Formula & Symmetry & Case & Functional & Remark & Result \\
\hline
rhombohedral CoAgCu2(11-20) & R3m, No. 160 & 6.5 Å film & HSE06 & - & theoretical bandgap energy 0.0 eV \\
orthorhombic calcium zirconium trioxide & Cmcm, No. 63 & - & r2SCAN & has imaginary modes; without LO-TO splitting & highest-frequency Γ mode without LO–TO splitting 793 1/cm \\
rhombohedral CrVS3 & R-3, No. 148 & - & r2SCAN & - & Vzz(Cr) 0.48 ×10²¹ V/m²; ηQ(Cr) 0.62; absolute value of the nuclear quadrupole coupling constant of chromium 1.73 MHz; highest-frequency Cr NQR line 0.918 MHz; Vzz(V) 3.91 ×10²¹ V/m²; ηQ(V) 0.99 \\
monoclinic LaRh2Bi2 & P21/m, No. 11 & - & r2SCAN & - & bare intraband plasma frequency ħω_p 3.50 eV; lowest of the three principal unscreened plasma energies 2.59 eV; lowest-energy plasmon 11.57 eV; absorptance averaged over the solar spectrum in the opaque limit 45 %; visible light transmittance of a 10 nm film 34 %; width of the energy range where the principal components of Re ε differ in sign 0.00 eV \\
Li6Si2O7 & P-421m & - & r2SCAN & - & dimensionless Fröhlich coupling strength for electrons 2.78; e⁻ polaron binding energy 233 meV; electron polaron effective mass 1.2 m0; mean longitudinal optical phonon energy 81 meV \\
rhombohedral Rh3Bi2S2 & R-3m, No. 166 & - & r2SCAN & - & formation energy from the elements -0.4 eV/atom \\
orthorhombic Y2Fe4Si3Ge & Amm2, No. 38 & -1.2% biaxial strain in the (001) plane & r2SCAN & - & average volume per atom 15 Å^3/atom \\
cubic K2FePuO6 & Fm-3m, No. 225 & - & r2SCAN+U shifted to the HSE06 gap & - & direct contribution to the absorption coefficient at 589 nm 0.00 per μm; limiting efficiency of a 0.5-micrometre-thick solar cell based on the direct absorption spectrum 11.0 % \\